Calculated properties

NaCaPt$_2$As$_2$ [Pmc2$_1$] by r²SCAN => unit cell volume (12 atoms) 250.7 Å³, volume per atom 20.89 Å³
LiBH4 [Pnma] by rev-vdW-DF2 => unit cell volume 202.8 Å³, number of atoms in the cell 24, volume per atom 8.450 Å³
KIrBr$_2$F$_4$ [C2/c] by r²SCAN => unit cell volume (32 atoms) 673.9 Å³, volume per atom 21.06 Å³
Mg$_2$Ge$_2$PBi$_3$ [C2] by r2SCAN+rVV10 => unit cell volume 485.0 Å³, number of formula units Z 2, volume per atom 30.31 Å³
Na$_4$Cr$_5$O$_{10}$ [C2/m] by r²SCAN => unit cell volume 401.7 Å³, number of formula units Z 2
Hf$_3$P [Cmcm] by r²SCAN => unit cell volume 305.9 Å³, number of formula units Z 4
GaC$_3$N$_5$ [Pmmn] by r2SCAN+rVV10 => unit cell volume (Z = 4) 354.6 Å³
HfTiN$_2$S [I4mm] by GGA-PBEsol => unit cell volume (Z = 2) 180.6 Å³
SnHf$_3$O$_8$ [P3m1] by MACE-MPA-0+D3(BJ) (machine-learned potential) => unit cell volume (12 atoms) 362.0 Å³
Mg$_5$Zr$_4$ [I4/mmm] by r²SCAN => unit cell volume 409.8 Å³, number of formula units Z 2
Y3CoTe [P21/m] by HSE12s => unit cell volume (Z = 2) 261.9 Å³
Sr$_4$Mn$_3$O$_9$ [Cm] by r2SCAN+U => unit cell volume (Z = 2) 421.8 Å³